## CaGeP2 [C2/c]
r2SCAN results
distance to the next valence band: 0.00 eV

## L12 FePt3
SevenNet-0 (machine-learned potential) results
remark: not the ground state
lowest optical phonon at the zone centre (negative if imaginary): 72.16 cm⁻¹

## MoS2SeTeTi [P3m1], 1/1 superlattice
rVV10 results
formation energy: -0.8 eV per atom

## chalcopyrite MgGeAs2(110) with a cubic KZnF3(110) overlayer
r2SCAN+rVV10 with HSE06 band edges results
valence offset (film less substrate): -4.01 eV
conduction offset (film less substrate): 0.856 eV

## calciotantite (CaO11Ta4), (10-10)-oriented surface, outermost layer 2 O, subsurface 2 O and 2 Ta
r2SCAN results
outer atoms move out from slab middle (O): 0.13 Å

## La2ScPd4Ga3 [P-4m2]
r2SCAN results
wavelength (dip in reflectance): 400 nm
reflectance (dip in reflectance): 38 %

## BrI2Lu [P2_1/m], (010)-plane biaxial strain: +0.75%
r2SCAN+D3(BJ) results
volume: 37 Å³ per atom

## NiO6PtRh [P-31c]
r2SCAN+U results
site moments (Ni): -1.61 μB
site moments (Pt): 0.23 μB
site moments (Rh): 0.73 μB
site moments (O): 0.23 μB

## Na2O4TaTl [I-42m]
r2SCAN shifted to the HSE06 gap results
refractive index at 589 nm (across c): 1.96
refractive index at 589 nm (along c): 1.95

## O4TaZr [P2_1/c]
r2SCAN results
plasma frequency: 3.09 eV
rms Fermi velocity: 3.00 ×10⁵ m/s
resistivity times mean free path: 16.4 ×10⁻¹⁶ Ω m²
lowest plasma frequency: 2.70 eV
highest plasma frequency: 3.72 eV
resistivity times mean free path along best axis: 11.9 ×10⁻¹⁶ Ω m²

## beta-Ge3N4 [P63/m], +2.4% shear strain between [1-100] and [11-20]
PBEsol results
theoretical band gap: 2.1 eV

## Mo2NiRu [Pmm2]
r2SCAN results
density of states within about 0.2 eV of the Fermi level: 0.977 states/eV per atom
mean Fermi velocity: 3.598 10⁵ m/s
Drude plasma energy (mean over directions): 5.605 eV
resistivity times mean free path, ρλ (mean over directions): 6.960 10⁻¹⁶ Ω m²
energy relative to the P4/mmm structure: 62.94 meV/atom

## CoO4Sr2 [I4/mmm]
r2SCAN results
density: 5.53 g/cm³
energy above competing phases: 18 meV/atom
cohesive energy: 5.09 eV/atom
states at Fermi level: 0.29 per eV per atom

## GaPSiSr2 [P2_1/m], at 300 kelvin
r2SCAN+rVV10 results
frequency below which heat is carried (50%): 47 cm-1
frequency below which heat is carried (90%): 115 cm-1

## F4Mn3O2 [P2_1/c]
r2SCAN+U results
states at the Fermi level per eV per atom of its element (Mn 3d): 0.080
states at the Fermi level per eV per atom of its element (O 2p): 0.060
states at the Fermi level per eV per atom of its element (F 2p): 0.012

## MnP2O7 [P-1]
HSE06 results
theoretical band gap: 3.1 eV